{"compound": "413 MAX phase AlTi4N3", "method": "the RPA on formation and cohesion (on r²SCAN's orbitals)", "remark": "from hcp Ti", "formation energy by the RPA [eV per atom]": -1.50}